CdZnSi2As4 (space group I-4) | r2SCAN | density 4.89 g/cm³ | energy above competing phases 11 meV/atom | cohesive energy 3.14 eV/atom
Hf9Ta7N24 (space group R-3) | r2SCAN | density 10.91 g/cm³ | cohesive energy 7.28 eV/atom | states at Fermi level 0.26 per eV per atom
Pt11In5 (space group P2/m) | r2SCAN | density 17.08 g/cm³ | energy above competing phases 18 meV/atom | cohesive energy 5.13 eV/atom | states at Fermi level 0.44 per eV per atom
LiBSe2 (space group P-4m2) | r2SCAN+rVV10 | density 4.17 g/cm³ | energy above competing phases 134 meV/atom | cohesive energy 3.87 eV/atom
TiSb(PO4)3 (space group R-3) | r2SCAN+U+rVV10 | density 3.44 g/cm³ | energy above competing phases -4 meV/atom
BiRhRuO6 (space group P312) | r2SCAN+rVV10 | density 7.61 g/cm³ | energy above competing phases 52 meV/atom | cohesive energy 4.69 eV/atom | states at Fermi level 0.49 per eV per atom
Y3Ag2 (space group P4/mbm), no spin | r2SCAN+rVV10 | density 6.14 g/cm³ | cohesive energy 4.07 eV/atom | states at Fermi level 0.862 per eV per atom
Mg2Pt4AlSi3 (space group P-4m2) | r2SCAN (remark: elastically unstable) | density 9.53 g/cm³